DFT results

tetragonal W₃RuIr₂ (P4/mmm), (110) face, thickness t = 7.8 Å | r²SCAN | work function φ 4.81 eV